Calculated properties

LuCoGa5 (P4/mmm) was studied in r2SCAN meta-GGA, where its elastic constant (C11) equals 198 GPa, its elastic constant (C12) equals 40.2 GPa, its elastic constant (C13) equals 61.0 GPa, its elastic constant (C33) equals 191 GPa, its elastic constant (C44) equals 58.2 GPa and its elastic constant (C66) equals 50.8 GPa. C16H36Ag2N4O5 (C2) was studied in r2SCAN+rVV10, where its elastic constant (C46) equals 0.6 GPa. Mg(NH3)2Cl2 (Imma) was studied in r2SCAN+rVV10, where its elastic constant (C11) equals 55.8 GPa, its elastic constant (C12) equals 13.9 GPa, its elastic constant (C13) equals 17.4 GPa, its elastic constant (C22) equals 33.2 GPa, its elastic constant (C23) equals 20.6 GPa and its elastic constant (C33) equals 34.2 GPa. CoTeO3 (Pnma) was studied in r2SCAN+U, where its elastic constant (C11) equals 187 GPa, its elastic constant (C12) equals 63.2 GPa, its elastic constant (C13) equals 66.7 GPa, its elastic constant (C22) equals 149 GPa, its elastic constant (C23) equals 75.7 GPa and its elastic constant (C33) equals 156 GPa. Within r2SCAN meta-GGA, Cr3FeAl2 (P4mm) is found to have an elastic constant (C11) of 226 GPa, an elastic constant (C12) of 83.3 GPa, an elastic constant (C13) of 72.9 GPa, an elastic constant (C33) of 197 GPa, an elastic constant (C44) of 128 GPa and an elastic constant (C66) of 127 GPa. LaMoN3 (C2/c) was studied in r2SCAN meta-GGA, where its elastic constant (C46) equals 2.2 GPa. HfVO4 (C2/m) was studied in r2SCAN+U, where its elastic constant (C46) equals -8.4 GPa. KCoPO4·H2O (Pc) was studied in r2SCAN+U, where its elastic constant (C44) equals 14.5 GPa, its elastic constant (C55) equals 23.1 GPa, its elastic constant (C66) equals 29.1 GPa, its elastic constant (C15) equals -10.1 GPa, its elastic constant (C25) equals -0.7 GPa and its elastic constant (C35) equals -0.6 GPa. Ni3Ir (I4/mmm) was studied in r2SCAN meta-GGA, where its elastic constant (C11) equals 324 GPa, its elastic constant (C12) equals 204 GPa, its elastic constant (C13) equals 195 GPa, its elastic constant (C33) equals 349 GPa, its elastic constant (C44) equals 149 GPa and its elastic constant (C66) equals 160 GPa. C24H22N4O6 (P-1) was studied in r2SCAN+rVV10, where its elastic constant (C44) equals 23.4 GPa, its elastic constant (C55) equals 8.3 GPa, its elastic constant (C66) equals 6.7 GPa, its elastic constant (C14) equals 2.2 GPa, its elastic constant (C15) equals 1.6 GPa and its elastic constant (C16) equals -0.4 GPa. FeVCl6 (C2/c) was studied in r2SCAN+U+rVV10, where its elastic constant (C44) equals 5.6 GPa, its elastic constant (C55) equals 5.8 GPa, its elastic constant (C66) equals 18.3 GPa, its elastic constant (C15) equals -0.5 GPa, its elastic constant (C25) equals 1.0 GPa and its elastic constant (C35) equals 0.1 GPa. Within r2SCAN+U, Ca2NiNbO6 (P21/m) is found to have an elastic constant (C46) of -0.3 GPa. NiB2O4 (C2/c) was studied in r2SCAN+U, where its elastic constant (C11) equals 369 GPa, its elastic constant (C12) equals 130 GPa, its elastic constant (C13) equals 109 GPa, its elastic constant (C22) equals 323 GPa, its elastic constant (C23) equals 150 GPa and its elastic constant (C33) equals 471 GPa. Zn3AsP (P21/m) was studied in r2SCAN meta-GGA, where its elastic constant (C44) equals 14.6 GPa, its elastic constant (C55) equals 34.1 GPa, its elastic constant (C66) equals 39.8 GPa, its elastic constant (C15) equals 14.8 GPa, its elastic constant (C25) equals 7.5 GPa and its elastic constant (C35) equals 10.9 GPa. Sc2PdB6 (Pbam) was studied in r2SCAN meta-GGA, where its elastic constant (C11) equals 487 GPa, its elastic constant (C12) equals 107 GPa, its elastic constant (C13) equals 84.1 GPa, its elastic constant (C22) equals 458 GPa, its elastic constant (C23) equals 87.4 GPa and its elastic constant (C33) equals 352 GPa. C5H8BrCuF2NO2 (P21/m) was studied in r2SCAN+rVV10, where its elastic constant (C44) equals 0.6 GPa, its elastic constant (C55) equals 12.9 GPa, its elastic constant (C66) equals 9.4 GPa, its elastic constant (C15) equals 3.3 GPa, its elastic constant (C25) equals -1.5 GPa and its elastic constant (C35) equals 3.3 GPa. NaInMo2O8 (P-1) was studied in r2SCAN meta-GGA, where its elastic constant (C11) equals 123 GPa, its elastic constant (C12) equals 24.3 GPa, its elastic constant (C13) equals 28.4 GPa, its elastic constant (C22) equals 115 GPa, its elastic constant (C23) equals 13.9 GPa and its elastic constant (C33) equals 33.3 GPa. Within r2SCAN meta-GGA, MgTiIn2 (P4/mmm) is found to have an elastic constant (C11) of 131 GPa, an elastic constant (C12) of 31.3 GPa, an elastic constant (C13) of 49.7 GPa, an elastic constant (C33) of 124 GPa, an elastic constant (C44) of 59.1 GPa and an elastic constant (C66) of 57.2 GPa. C10H14B2Cl4MnN2O4 (P-1) was studied in r2SCAN+rVV10, where its elastic constant (C24) equals -11.7 GPa, its elastic constant (C25) equals -6.2 GPa, its elastic constant (C26) equals 10.3 GPa, its elastic constant (C34) equals -5.2 GPa, its elastic constant (C35) equals -0.7 GPa and its elastic constant (C36) equals 11.7 GPa. La6RhIrPt2 (R3) was studied in r2SCAN meta-GGA, where its elastic constant (C15) equals 0.3 GPa. Within r2SCAN meta-GGA, WMoNiP3 (C2/m) is found to have an elastic constant (C44) of 107 GPa, an elastic constant (C55) of 103 GPa, an elastic constant (C66) of 151 GPa, an elastic constant (C15) of 42.5 GPa, an elastic constant (C25) of -1.0 GPa and an elastic constant (C35) of -26.5 GPa. Within r2SCAN meta-GGA, Y4Sn3 (I-43d) is found to have an elastic constant (C11) of 133 GPa, an elastic constant (C12) of 29.0 GPa and an elastic constant (C44) of 31.6 GPa. Within r2SCAN meta-GGA, Mg3Au4Zn2 (C2/m) is found to have an elastic constant (C46) of -9.9 GPa. ordered Mg0.5Zn0.5TiO3 (R3) was studied in r2SCAN meta-GGA, where its elastic constant (C11) equals 345 GPa, its elastic constant (C12) equals 160 GPa, its elastic constant (C13) equals 102 GPa, its elastic constant (C33) equals 277 GPa, its elastic constant (C44) equals 64.4 GPa and its elastic constant (C14) equals 18.0 GPa.